BaCr6S8 [R-3]
functional: r2SCAN meta-GGA
energy above hull: 16 meV/atom
cohesive energy: 4.26 eV/atom
density: 3.99 g/cm³

Na2AuAs [Cmcm]
functional: r2SCAN meta-GGA
energy above hull: 0.0 meV/atom
cohesive energy: 2.70 eV/atom
density: 5.88 g/cm³
formation energy with spin-orbit coupling: -0.589 eV/atom